crystal	space group	case	method	remark	energy of the lowest-lying plasmon mode for the most conducting or the mean polarization [eV]
cubic Cu1 Li2 Si1	F-43m	wavelength: 532, thickness: 10	PBEsol, for the best-conducting or the mean polarisation	-	2.29
Ba4Nb10O25	I-4	-	r2SCAN, for the best-conducting or the mean polarisation	-	1.12
orthorhombic Hf3 Rh5	Pbam	-	r2SCAN, for the best-conducting or the mean polarisation	above a zero of ε1 at 0.85 eV that is too damped to count	12.17
rhombohedral Cu2 Ga1 Sr1	R-3m	wavelength: 633, thickness: 10	r2SCAN+rVV10, for the best-conducting or the mean polarisation	-	3.26
tetragonal In2 Te1 Y1	P4/mmm	-	r2SCAN+rVV10, for the best-conducting or the mean polarisation	-	13.38
tetragonal Ge1 Pt2	I4/mmm	wavelength: 800, thickness: 10	PBEsol, for the best-conducting or the mean polarisation	above a zero of ε1 at 3.22 eV that is too damped to count	19.58
monoclinic Ca2 S3 Th1	C2/m	-	r2SCAN, for the best-conducting or the mean polarisation	above a zero of ε1 at 1.84 eV that is too damped to count	12.15
orthorhombic Cd5 Hg1 Li2 Mg2	Amm2	-	r2SCAN, for the best-conducting or the mean polarisation	-	8.77
cubic Pd1 Sr1	Pm-3m	wavelength: 633, thickness: 10	PBE, for the best-conducting or the mean polarisation	-	9.16
PdTe2	Pa-3	wavelength: 250, thickness: 10	PBEsol, for the best-conducting or the mean polarisation	-	5.49
K2Sr2Sb4I3	I4/mmm	-	r2SCAN, for the best-conducting or the mean polarisation	-	3.07
trigonal C4 K1 Tl1	P-3m1	-	r2SCAN+rVV10, for the best-conducting or the mean polarisation	-	6.93
orthorhombic Al1 Pt1 Y1	Pnma	-	r2SCAN, for the best-conducting or the mean polarisation	-	15.09
tetragonal Sc1 Sn1	I41/amd	-	r2SCAN, for the best-conducting or the mean polarisation	above a zero of ε1 at 0.57 eV that is too damped to count	14.69
tetragonal Ag1 Al2	I4/mmm	wavelength: 4000, thickness: 10	PBEsol, for the best-conducting or the mean polarisation	-	14.52
PbY2Th2O6	I4/mmm	-	r2SCAN, for the best-conducting or the mean polarisation	-	1.91
AgInSn	Fmmm	-	r2SCAN, for the best-conducting or the mean polarisation	-	12.15
orthorhombic Rh2 Ti1	Pnma	wavelength: 633, thickness: 10	r2SCAN, for the best-conducting or the mean polarisation	-	10.51
orthorhombic C4 Ru1 Sc3	Immm	wavelength: 633, thickness: 10	r2SCAN, for the best-conducting or the mean polarisation	-	11.35
LiZnGa	P63/mmc	-	r2SCAN, for the best-conducting or the mean polarisation	-	12.82
BaSrTl6	P4/mmm	wavelength: 633, thickness: 10	PBE, for the best-conducting or the mean polarisation	-	9.55
PbNb2CF2	P-3m1	wavelength: 633, thickness: 10	PBEsol, for the best-conducting or the mean polarisation	-	4.74
orthorhombic Au1 Ga4	Ccce	-	r2SCAN, for the best-conducting or the mean polarisation	-	13.40
YGeTe4	P4/nmm	-	r2SCAN+D4, for the best-conducting or the mean polarisation	-	16.72
cubic Al1 Au1 Si1	F-43m	-	r2SCAN+rVV10, for the best-conducting or the mean polarisation	-	17.20
tetragonal Bi2 Br1 Li1 Sr1	I4/mmm	-	r2SCAN+rVV10, for the best-conducting or the mean polarisation	-	11.72
orthorhombic Ba2 Bi3	Immm	-	r2SCAN+rVV10, for the best-conducting or the mean polarisation	-	9.67
tetragonal Ba1 Cu2 Sb2	I4/mmm	-	r2SCAN+rVV10, for the best-conducting or the mean polarisation	above a zero of ε1 at 1.39 eV that is too damped to count	12.53
orthorhombic Pd3 Te2	Cmcm	-	r2SCAN, for the best-conducting or the mean polarisation	-	16.37
cubic Li3 Sn1	Fm-3m	-	r2SCAN, for the best-conducting or the mean polarisation	-	2.13
tetragonal As1 Ca1 Cu1 Pd2	P4/nmm	-	r2SCAN+rVV10, for the best-conducting or the mean polarisation	-	13.21
cubic Ni1 Pt1 Sc2	Fm-3m	-	r2SCAN, for the best-conducting or the mean polarisation	-	11.95